| Formula | Symmetry | Theory | Calculated bandgap [eV] |
|---|---|---|---|
| BaGaH5 | No. 4 | GW (G0W0@r2SCAN) | 5.3 |